We ran r2SCAN+SOC on n-type carriers in CaInNbO₅ (C2/c) and found that its absolute Seebeck coefficient S(T = 900 K) at doping level N = 1e+18 cm⁻³ is -641 μV/K, its absolute Seebeck coefficient S(T = 900 K) at doping level N = 1e+19 cm⁻³ is -444 μV/K, its absolute Seebeck coefficient S(T = 900 K) at doping level N = 1e+20 cm⁻³ is -260 μV/K and its absolute Seebeck coefficient S(T = 900 K) at doping level N = 1e+21 cm⁻³ is -141 μV/K.

When BaCa₅ZrO₈ (Immm) is calculated with MACE-MPA-0 (machine-learned potential), the frequency of the lowest Γ-point optical mode (negative values denote imaginary frequencies) is 44.13 cm^-1.

When MgZrCu (P-62m) is calculated with r2SCAN, the ε_2^inter(0.5 eV) is 63, the ε_2^inter(0.75 eV) is 55, the ε_2^inter(1 eV) is 54, the ε_2^inter(1.25 eV) is 37, the ε_2^inter(1.5 eV) is 35 and the ε_2^inter(2 eV) is 16.

When HfTi3Sb2As2 (P3m1) is calculated with r2SCAN, the heat of formation is -0.87 eV atom⁻¹.

When Sm₂Ti₂O₅S₂ (I4/mmm) is calculated with r2SCAN shifted to the HSE06 gap (remark: 4f levels left out), the theoretical absorption threshold measured from the band-gap energy is 0.83 eV, the threshold energy for direct absorption of 10 per micrometer is 3.71 eV, the direct-transition absorption coefficient α(589 nm) is 0.024 per μm and the photovoltaic efficiency limit of a 0.5 μm film from direct optical transitions is 5.4 %.

When Ba₂ZnSe₃ (Pnma) is calculated with r2SCAN+rVV10, the density is 5.40 g/cm³, the formation energy with respect to competing phases is -16 meV per atom and the E_coh is 4.25 eV atom⁻¹.

We ran r2SCAN+U on NiFe₁₀O₁₆ (C222₁) and found that its shear modulus μ is 69 GPa and its Young's modulus (Y) is 184 GPa.

When a tetragonal AgAlSe₂(110)/tetragonal AgGaSe₂(110) heterostructure, lattice match 3 is calculated with r2SCAN+rVV10 with HSE06 band edges (remark: this method missed its lab check), the valence band offset ΔE_v (positive if lower in AgGaSe₂) is -0.34 eV and the conduction band offset ΔE_c (positive if lower in AgGaSe₂) is 0.58 eV.

When NaNO₂ (Imm2) is calculated with PBEsol (remark: the highest polar mode's), the TO(Γ) frequency is 1341 cm^-1.

When TlAgCdTe₃ (Cm) is calculated with r2SCAN (remark: without scattering by electrons), the aa component of the lattice thermal conductivity tensor at 300 K (BTE with r2SCAN force constants) is 1.78 W/m·K, the κ_L along b at 300 K (r2SCAN, phonon BTE) is 1.89 W/m·K, the lattice thermal conductivity κ_L in the c direction at 300 K from the phonon BTE with the r2SCAN functional is 1.64 W/m·K, the average LTC at 300 K excluding isotope scattering, from r2SCAN Boltzmann transport calculations is 1.78 W/m·K and the lattice thermal conductivity along the most conductive direction at 300 K (BTE, r2SCAN) is 1.89 W/m·K.

We ran HSE06+SOC on n-type carriers in AgCuIn₂Se₄ (I-42m) and found that its absolute Seebeck coefficient S(T = 900 K) at doping level N = 1e+18 cm⁻³ is -286 μV/K and its absolute Seebeck coefficient S(T = 900 K) at doping level N = 1e+19 cm⁻³ is -161 μV/K.

When a cubic Rb₂Se(111)/hexagonal MoTe₂(0001) heterostructure is calculated with r2SCAN+rVV10 with HSE06 band edges, the valence band offset ΔE_v (positive if lower in MoTe₂) is 0.696 eV and the conduction band offset ΔE_c (positive if lower in MoTe₂) is 2.12 eV.

When MnH₂Te₂ (C2/m) is calculated with r2SCAN+rVV10, the Mn 3d PDOS at E_F (states/eV/Mn atom) is 0.25, the H 1s PDOS at E_F (states/eV/H atom) is 0.001, the Te 5s PDOS at E_F (states/eV/Te atom) is 0.006 and the Te 5p PDOS at E_F (states/eV/Te atom) is 0.41.

We ran r2SCAN on Li₁₀Zn₄O₉ (P4₂/nmc) (+1.5% biaxial strain in the (001) plane) and found that its electron effective mass m* is 0.52 m0.

We ran r2SCAN on a (110) slab of Cu₅HgSn₂Te₄Se₄ (P-42m) and found that its specific surface energy is 0.38 J m-2.

We ran r2SCAN+rVV10 on MgGa₂Te₄ (R-3m) (remark: may be too low, without LO-TO splitting) and found that its maximum phonon frequency is 271 cm^-1.

When HfCoAl₂ (Cmcm) is calculated with r2SCAN, the net spin moment is 0.00 μB/atom.

When Tl₂Cd(CO₃)₂ (R-3m) is calculated with r2SCAN+rVV10, the m_h (∥ ab) is 1.9 m0 and the hole effective mass along c is 44 m0.

We ran TASK on orthorhombic TiNiSi (Pnma) (+2.4% shear strain between [010] and [001]) and found that its mean density of states in a window of roughly ±0.4 eV centred on E_F is 0.425 states/eV per atom.

We ran r2SCAN+rVV10 on tetragonal Zr₉S₂(001) on tetragonal RbN₃(001) and found that its shortest film–substrate distance is 2.00 Å and its interface dipole Δ is 0.444 eV.

We ran TASK on LiSrAl3N4 (P-1) (on the r2SCAN structure) and found that its theoretical smallest direct gap is 4.55 eV.

We ran HSE06 on Zr₃Pt₄Sb₄ (I-42m) and found that its theoretical smallest direct gap is 1.90 eV, its theoretical E_g^SOC is 1.30 eV and its theoretical direct gap E_g,dir with spin-orbit coupling included is 1.75 eV.

We ran r2SCAN on rock-salt ScAs and found that its product λ⟨ω²⟩ of EPC constant and mean square phonon frequency in r2SCAN, with any SOC correction is 72 meV² and its ω_ln is 23.3 meV.

We ran r2SCAN+rVV10 with HSE06 band edges on the NbS₂/monolayer BiOCl junction (remark: this method failed a lab check: a barrier's change between two contacts, against spectra) and found that its barrier height Φ_Bn is 1.57 eV and its barrier height Φ_Bp is 1.97 eV.

We ran r2SCAN on perovskite BaZrS3 (Pnma) and found that its heat of formation is -2.14 eV atom⁻¹.

When the Cu_Cr defect in WMo₃CrC₅ (Amm2) (1 in 5) is calculated with vdW-DF-C09, the mean density of states in a window of roughly ±0.4 eV centred on E_F is 0.294 states/eV per atom.

We ran r2SCAN on a (0001) slab of Pd₂₅Ge₉ (P-3) (top layer half a layer of Pd, then 3 Pd) and found that its work function is 4.50 eV.

We ran r2SCAN on LiCaSb (Pnma) and found that its electron effective mass m_n* (density of states) is 1.0 m0, its effective density of states in the conduction band at 300 K is 2.7e+19 per cm³, its spacing of the two lowest CBs is 0.00 eV, its effective hole mass is 0.31 m0, its hole density-of-states effective mass is 0.37 m0 and its valence-band effective DOS at 300 K is 5.5e+18 per cm³.

We ran r2SCAN on Ti₈WSn₂ (Immm) and found that its Drude plasma energy ħΩ_p is 1.90 eV, its root mean square (RMS) electron velocity on the Fermi surface is 1.90 ×10⁵ m/s, its product of electrical resistivity ρ and carrier mean free path λ is 27.9 ×10⁻¹⁶ Ω m², its smallest principal plasma frequency is 1.20 eV, its largest principal plasma frequency is 2.43 eV and its resistivity–mean free path product along the best axis is 17.8 ×10⁻¹⁶ Ω m².

We ran B3LYP on Ba2TiSnO6 (Fm-3m) (-2.25% biaxial strain in the (001) plane, other dimensions held) and found that its theoretical bandgap is 5.20 eV.

We ran r2SCAN on KTaP₂O₆(P₂O₇) (P2₁2₁2₁) and found that its convex hull distance ΔE_hull is 0.0 meV per atom, its E_coh is 5.62 eV atom⁻¹, its density is 3.41 g/cm³ and its E_form (SOC) is -2.495 eV atom⁻¹.

We ran r2SCAN+rVV10 on amorphous Sb33As29S38 (remark: a learned potential made the glass) and found that its electronic dielectric constant ε_el is 11.5 and its static dielectric constant is 23.7.